Calculated properties

With r²SCAN, we obtain for Ca$_{6}$PtO$_{8}$ (Fm-3m, No. 225) a specific heat c$_{v}$ at 298 K of 0.539 kJ/(kg K).